First-principles data

Formula & Theory & Total spin moment [μB per formula unit] \\
\hline
L12 CrNi3 & PBEsol & 2.16 \\